Compound, Symmetry, Case, Theory, Tensile surface stress averaged over directions [N/m]
K3NbS4(010) slab, "Pnma, #62", terminated by K over S, r2SCAN+rVV10, 0.2
TlBF4(001) slab, "Pnma, #62", terminated by F over F and Tl, DFT-r2SCAN, 0.2
Pt6Si5(100) slab, "P2_1/m, #11", terminated by Pt over Si and Pt, DFT-r2SCAN, 0.8
CuMn(PO4)2(010) slab, "P2_1/m, #11", "terminated by O over O, CuMnP2O4 and 2 O", DFT-r2SCAN, -0.2
FeNi2Rh, P4/mmm, "(111) surface, ending in FeNi2Rh over FeNi2Rh", DFT-r2SCAN, 1.9
ZrTi2C2(10-11) slab, "R-3m, #166", terminated by half a layer of Zr over Ti, DFT-r2SCAN, 0.9
BaCa2P2(0001) slab, "P-3m1, #164", terminated by Ca over P, r2SCAN+rVV10, 1.4
C10H12CuN4O4(010) slab, "P2_1/c, #14", "terminated by H over C, H, C, H, C and N", r2SCAN+rVV10, 0.0
Ba2SrWO6(101) slab, "I4/m, #87", terminated by half a layer of Sr over O, DFT-r2SCAN, 0.9
Sc2PtCuGa4(100) slab, "Amm2, #38", terminated by half a layer of ScCu over Ga, DFT-r2SCAN, 1.3
Ba10Bi4O3(103) slab, "I4/mmm, #139", terminated by half a layer of Ba over BaO, r2SCAN+rVV10, 0.4
BaLa2ZnO5, I4/mcm, "(112) surface, ending in half a plane of Zn2O2 over O", DFT-r2SCAN, 0.7